| Crystal | Space group | Functional | Result |
|---|---|---|---|
| La5Cu | C2/m | r2SCAN | energy above hull 33 meV/atom; cohesive energy 3.95 eV/atom; states at Fermi level 1.14 per eV per atom; unenhanced Sommerfeld coefficient 16.14 mJ/(mol K²); density 6.26 g/cm³ |
| La2NiCuSi4 (lanthanum nickel copper silicide) | No. 38 | r2SCAN | energy above hull 1 meV/atom; cohesive energy 5.13 eV/atom; states at Fermi level 0.25 per eV per atom; unenhanced Sommerfeld coefficient 4.72 mJ/(mol K²); density 5.80 g/cm³ |
| Ca-Rh-In-Sn compound Ca2Rh2InSn3 | No. 8 | r2SCAN | energy above hull 0.0 meV/atom; cohesive energy 4.10 eV/atom; states at Fermi level 0.39 per eV per atom; unenhanced Sommerfeld coefficient 7.36 mJ/(mol K²); density 7.07 g/cm³; formation energy with spin-orbit coupling -0.691 eV/atom |
| Y-Sc-Pd-Zn compound YScPd4Zn2 | No. 166 | r2SCAN | energy above hull 56 meV/atom; cohesive energy 4.20 eV/atom; states at Fermi level 0.51 per eV per atom; unenhanced Sommerfeld coefficient 9.68 mJ/(mol K²); density 8.42 g/cm³ |